DFT-r2SCAN gives LaTa4O12 [Im-3m] an EFG asymmetry (O) of 0.23, an O quadrupolar coupling magnitude of 0.544 MHz and a highest zero-field quadrupole resonance frequency of the O nuclei of 0.161 MHz.

DFT-r2SCAN predicts that Hf2Rh3Ir3 [Pmmm] has an EFG asymmetry (Hf) of 0.97.

DFT-r2SCAN predicts that Cu3AsS4 [P-43m] has an EFG asymmetry (S) of 0.00, a S quadrupolar coupling magnitude of 30.9 MHz and a highest zero-field quadrupole resonance frequency of the S nuclei of 15.5 MHz.

r2SCAN+U predicts that cubic double perovskite Sr2MnWO6 [Fm-3m] has an EFG asymmetry (W) of 0.00, an EFG tensor eigenvalue V_zz for O of 1.13 ×10²¹ V/m², an EFG asymmetry (O) of 0.00, an O quadrupolar coupling magnitude of 0.702 MHz and a highest zero-field quadrupole resonance frequency of the O nuclei of 0.211 MHz.